Computed values

Compound & Space group & Method & Field gradient Vzz (Zn) [×10²¹ V/m²] & Field gradient's asymmetry (Zn) & Quadrupole coupling size (Zn) [MHz] & Highest NQR line (Zn) [MHz] \\
\hline
Y2Cu2Zn & P4/mbm & r2SCAN & 3.82 & 0.00 & 11.3 & 3.38 \\